DFT-r2SCAN run on NaZn(CO3)(OH) (space group Pc), at 300 K finished: lattice thermal conductivity of a polycrystal with 100 nm grains = 1.4 W/mK, lattice heat diffusivity = 0.61 mm²/s, CV = 2.49 MJ/(m³ K)